Simulation summary

When Li4MnO4F in I-4, no. 82 is calculated with r2SCAN+rVV10, the cell volume V is 202.0 Å³ and the number of formula units Z is 2. When V2AuC in R3m is calculated with r2SCAN+SOC, the unit cell volume (hexagonal axes, Z = 3) is 147.8 Å³ and the volume per atom is 12.32 Å³. When Ce4CI2BrCl2 in C2/m, no. 12 is calculated with r2SCAN+U, the unit-cell volume is 629.6 Å³, the number of formula units Z is 2 and the volume per atom is 31.48 Å³. When NaYMg2S4 in P-3m1, no. 164 is calculated with r2SCAN meta-GGA, the conventional cell volume (Z = 1) is 182.2 Å³ and the volume per atom is 22.77 Å³. We ran r2SCAN+rVV10 on YCuAlP in P-4m2, no. 115 and found that its volume of the conventional unit cell (Z = 20) is 1462 Å³ and its volume per atom is 18.28 Å³. When In4B2As3Sb3 in P3m1, no. 156 is calculated with TM, the unit cell volume is 310.2 Å³ and the number of formula units Z is 1. We ran r2SCAN meta-GGA on TaRuRhAl in P4mm, no. 99 and found that its unit-cell volume is 58.10 Å³ and its number of formula units Z is 1. We ran r2SCAN meta-GGA on Ga5As3Te3 in Pc, no. 7 and found that its cell volume V is 585.2 Å³, its number of formula units Z is 2 and its volume per atom is 26.60 Å³. We ran DFT (PBEsol) on Ti3InC in Cmmm, no. 65 and found that its conventional cell volume (Z = 4) is 307.6 Å³ and its volume per atom is 15.38 Å³. When AgInS2 in P-4m2 is calculated with PET-OMAD-S (machine-learned potential), the unit-cell volume (Z = 1) is 95.41 Å³. We ran r2SCAN meta-GGA on Mn2Co in Cmcm, no. 63 and found that its cell volume V is 148.8 Å³ and its number of formula units Z is 4. When PtCu3 in P4/nmm, no. 129 is calculated with r2SCAN meta-GGA, the conventional cell volume (Z = 2) is 100.1 Å³. We ran PET-OMat-S (machine-learned potential) on NaSmS2 in P4/mmm, no. 123 and found that its cell volume is 92.26 Å³, its number of formula units Z is 1 and its volume per atom is 23.06 Å³. When LiPbBr3 in P21/m, no. 11 is calculated with SevenNet-0 (machine-learned potential), the unit cell volume (10 atoms) is 362.0 Å³ and the volume per atom is 36.20 Å³. When orthorhombic Ti3Sn is calculated with vdW-DF-cx, the unit cell volume is 281.5 Å³ and the number of atoms in the cell is 16. When cubic BaFeO3 is calculated with PET-OMat-S (machine-learned potential), the unit cell volume is 65.30 Å³ and the number of atoms in the cell is 5. When Zr2PtNi2 in P4/mbm is calculated with MACE-MPA-0 (machine-learned potential), the volume of the unit cell (Z = 2) is 161.7 Å³ and the volume per atom is 16.17 Å³. When chalcopyrite CuBSe2 in I-42d, no. 122 is calculated with r2SCANh, the unit cell volume is 269.6 Å³, the number of atoms in the cell is 16 and the volume per atom is 16.85 Å³. We ran MACE-MPA-0+D3(BJ) (machine-learned potential) on MgZn2InGaO6 in Pm, no. 6 and found that its unit-cell volume (22 atoms) is 266.3 Å³. When InGaAl6N8 in Pm, no. 6 is calculated with PET-OMAD-S (machine-learned potential), the cell volume V (16 atoms) is 178.6 Å³. When Ga4AlP2As3 in R3m, no. 160 is calculated with r2SCAN meta-GGA, the volume of the unit cell (hexagonal axes) is 653.0 Å³, the number of atoms in the cell is 30 and the volume per atom is 21.77 Å³. When Rb2SnS2 in Pm, no. 6 is calculated with r2SCAN+rVV10, the volume of the unit cell is 172.0 Å³, the number of atoms in the cell is 5 and the volume per atom is 34.41 Å³. When pyrochlore lanthanum zirconate is calculated with DFT-LDA, the volume of the unit cell is 1209 Å³, the number of atoms in the cell is 88 and the volume per atom is 13.74 Å³. When Heusler Co2MnSi in Fm-3m is calculated with r2SCAN meta-GGA, the cell volume is 173.9 Å³, the number of formula units Z is 4 and the volume per atom is 10.87 Å³.